Simulation summary

According to DFT-HSE06, Cu2CoSiO5 in C2/m (remark: without scattering by spins) has a κ_lat (a axis, 300 K, HSE06 BTE) of 2.86 W/m-K, a HSE06-BTE κl ∥ b at 300 K of 2.77 W/m-K, a lattice thermal conductivity along the c axis at 300 K (BTE, HSE06) of 4.13 W/m-K, an isotropic average of κl at 300 K in the absence of isotopic disorder (HSE06 Boltzmann transport calculation) of 2.92 W/m-K and a HSE06 BTE lattice thermal conductivity κL in the best-conducting direction at 300 K of 4.29 W/m-K.
At the DFT-HSE06 level, MnCrF5 in C2/c (remark: without scattering by spins) shows a κ_lat (a axis, 300 K, HSE06 BTE) of 3.03 W/m-K, a HSE06-BTE κl ∥ b at 300 K of 1.42 W/m-K, a lattice thermal conductivity along the c axis at 300 K (BTE, HSE06) of 2.13 W/m-K, an isotropic average of κl at 300 K in the absence of isotopic disorder (HSE06 Boltzmann transport calculation) of 2.24 W/m-K and a HSE06 BTE lattice thermal conductivity κL in the best-conducting direction at 300 K of 3.16 W/m-K.
According to DFT-HSE06, NiGeO3 in R-3 (remark: without scattering by spins) has a κ_lat (a axis, 300 K, HSE06 BTE) of 17.63 W/m-K, a HSE06-BTE κl ∥ b at 300 K of 17.63 W/m-K, a lattice thermal conductivity along the c axis at 300 K (BTE, HSE06) of 15.58 W/m-K, an isotropic average of κl at 300 K in the absence of isotopic disorder (HSE06 Boltzmann transport calculation) of 17.32 W/m-K and a HSE06 BTE lattice thermal conductivity κL in the best-conducting direction at 300 K of 17.63 W/m-K.
According to DFT-HSE06, Hf2(CN2)N2 in P-3m1 has a κ_lat (a axis, 300 K, HSE06 BTE) of 3.38 W/m-K, a HSE06-BTE κl ∥ b at 300 K of 3.38 W/m-K, a lattice thermal conductivity along the c axis at 300 K (BTE, HSE06) of 3.31 W/m-K, a thermal-conductivity-weighted median phonon mean free path at 300 K from HSE06 BTE calculations of 8.5 nm, an isotropic average of κl at 300 K in the absence of isotopic disorder (HSE06 Boltzmann transport calculation) of 3.36 W/m-K and a relative weight of the four-phonon channel in the scattering of phonons that carry heat, from HSE06-based Boltzmann transport at 300 K of 23.4 %.
At the DFT-HSE06 level, AuInO2 in P63/mmc shows a κ_lat (a axis, 300 K, HSE06 BTE) of 20.27 W/m-K, a HSE06-BTE κl ∥ b at 300 K of 20.27 W/m-K, a lattice thermal conductivity along the c axis at 300 K (BTE, HSE06) of 41.82 W/m-K, a thermal-conductivity-weighted median phonon mean free path at 300 K from HSE06 BTE calculations of 124.8 nm, an isotropic average of κl at 300 K in the absence of isotopic disorder (HSE06 Boltzmann transport calculation) of 27.50 W/m-K and a relative weight of the four-phonon channel in the scattering of phonons that carry heat, from HSE06-based Boltzmann transport at 300 K of 9.9 %.
According to DFT-HSE06, Ruddlesden–Popper Sr3Ti2O7 in I4/mmm has a κ_lat (a axis, 300 K, HSE06 BTE) of 5.34 W/m-K, a HSE06-BTE κl ∥ b at 300 K of 5.34 W/m-K, a lattice thermal conductivity along the c axis at 300 K (BTE, HSE06) of 2.62 W/m-K, a thermal-conductivity-weighted median phonon mean free path at 300 K from HSE06 BTE calculations of 2.7 nm, an isotropic average of κl at 300 K in the absence of isotopic disorder (HSE06 Boltzmann transport calculation) of 4.44 W/m-K and a relative weight of the four-phonon channel in the scattering of phonons that carry heat, from HSE06-based Boltzmann transport at 300 K of 15.7 %.